Simulation summary

We ran DFT-r2SCAN on orthorhombic SrLaIn4 (space group Imm2, No. 44) and found that its In 5p orbital occupancy per atom is 2.2 and its band center ε_5p − EF of occupied In states is -2.49 eV.

When tetragonal HfZr2Au (space group P4/mmm, No. 123) is calculated with DFT-r2SCAN, the Hf 5d orbital occupancy per atom is 3.0, the band center ε_5d − EF of occupied Hf states is -1.38 eV, the Zr 4d orbital occupancy per atom is 3.1, the band center ε_4d − EF of occupied Zr states is -1.64 eV, the Au 5d orbital occupancy per atom is 9.6 and the band center ε_5d − EF of occupied Au states is -5.28 eV.